Simulation summary

Formula, Symmetry, Method, Result
chalcopyrite CuAlS2, I-42d, PBE+D3, conventional cell volume (16 atoms) 289.6 Å³
BaSr2Ca3, P4/mmm, HSE06, conventional cell volume 313.4 Å³; number of atoms in the cell 6
tetragonal AuRb₅O₂Te, "P4/mmm, #123", r2SCAN+rVV10, conventional cell volume (9 atoms) 297.8 Å³; volume per atom 33.09 Å³
triclinic In₂Tm₁₃, "P-1, #2", r2SCAN, conventional cell volume 435.8 Å³; number of formula units Z 1